Calculated properties

compound; symmetry; method; Curie temperature [K]; T_MFA [K]; paramagnetic Curie–Weiss temperature [K]; magnon band width [meV]
SrIrO3; R-3c; DFT (r2SCAN); 277; 433; 433; 629